r²SCAN predicts that Ca3MnSnTe2 in P4/nmm has a conventional cell volume (14 atoms) of 412.3 Å³.
r²SCAN predicts that Bi2CdNa2Sr in Pmc2_1 has a conventional cell volume (Z = 2) of 375.1 Å³.
MACE-MPA-0 (machine-learned potential) predicts that Rb in I4/mmm (remark: doubtful) has a conventional cell volume (2 atoms) of 176.8 Å³.
r²SCAN predicts that CoGaRhTi in F-43m (remark: not the ground state) has a conventional cell volume of 213.0 Å³ and a number of formula units Z of 4.
MACE-MPA-0+D3(BJ) (machine-learned potential) gives BaCClNS in P2_1/m a conventional cell volume (10 atoms) of 236.2 Å³.
r²SCANh gives AlCd7P16 in P1 a conventional cell volume (Z = 2) of 1097 Å³.
SevenNet-0 (machine-learned potential) gives CoRu5 in P-6m2 a conventional cell volume of 80.46 Å³ and a number of atoms in the cell of 6.
r²SCAN+rVV10 predicts that Ba3Ag4Sn4 in Immm has a conventional cell volume (22 atoms) of 620.6 Å³ and a volume per atom of 28.21 Å³.
r²SCAN predicts that Ag2Zr3OF12 in R-3m has a conventional cell volume (hexagonal axes) of 1367 Å³, a number of atoms in the cell of 108 and a volume per atom of 12.66 Å³.
r²SCAN+rVV10 predicts that Ga2SnO4Cl2 in C2/m has a conventional cell volume (18 atoms) of 283.3 Å³.
r²SCAN0 predicts that Lu3Al5O12 in Ia-3d has a conventional cell volume of 1662 Å³ and a number of formula units Z of 8.
r²SCAN gives Cu4Te4Ti in P-43m a conventional cell volume (Z = 1) of 214.3 Å³ and a volume per atom of 23.81 Å³.
GGA-PBEsol gives AgGaSSe in I2_12_12_1 a conventional cell volume (Z = 4) of 359.9 Å³.
r²SCAN predicts that CoHfZn in Cmcm has a conventional cell volume of 177.7 Å³, a number of formula units Z of 4 and a volume per atom of 14.81 Å³.
vdW-DF-C09 gives AgLaMg2 in F-43m a conventional cell volume of 376.7 Å³ and a number of atoms in the cell of 16.
LDA gives TeZn a conventional cell volume of 216.6 Å³ and a number of formula units Z of 4.
r²SCAN+D4 gives H3NP2S2 in P1 a conventional cell volume of 266.7 Å³ and a number of atoms in the cell of 16.
PET-OMAD-S (machine-learned potential) predicts that As2PSbSi2Sn2 in C2 has a conventional cell volume of 389.5 Å³, a number of formula units Z of 2 and a volume per atom of 24.35 Å³.
GGA-PBEsol predicts that PtRhTaZn in I-4m2 has a conventional cell volume of 117.0 Å³ and a number of formula units Z of 2.
r²SCAN gives m-Li2O3Zr a conventional cell volume (Z = 4) of 242.4 Å³ and a volume per atom of 10.10 Å³.
r²SCAN+rVV10 gives NaPrTe2 in Fd-3m a conventional cell volume of 2131 Å³ and a number of atoms in the cell of 64.
PET-OMat-S (machine-learned potential) gives RbRhS2 in R-3m a conventional cell volume (hexagonal axes) of 257.4 Å³ and a number of formula units Z of 3.
HSE06+D3 predicts that beta-GaSe in P6_3/mmc has a conventional cell volume (8 atoms) of 188.1 Å³.
EAM (force field) gives CoFe3Ni2 in C2/m a conventional cell volume (12 atoms) of 136.3 Å³.